Simulation summary

hybrid DFT (HSE06) gives perovskite TmCoO3 (remark: 4f levels left out) a calculated least direct gap of 3.28 eV.